Calculated properties

Within MACE-MPA-0 (machine-learned potential), NaAg3HfO4 in P-43m is found to have a volume of the conventional unit cell (9 atoms) of 188.3 Å³. Within HSE06, PbMg7Al8O8N8 in P1 is found to have a volume of the unit cell of 366.4 Å³, a number of formula units Z of 1 and a volume per atom of 11.45 Å³.